Calculated properties

* CoPd (space group R-3m, No. 166): GGA-PBEsol unit cell volume (hexagonal axes, 6 atoms) 76.92 Å³
* Ta2NbWS8 (space group P2/m, No. 10): GGA-PBE cell volume (Z = 1) 232.8 Å³
* HfSnS4 (space group C2/m, No. 12): rev-vdW-DF2 conventional cell volume (Z = 2) 273.6 Å³
* In4BP4Bi (space group Imm2, No. 44): PET-OMat-S (machine-learned potential) cell volume V (Z = 2) 500.6 Å³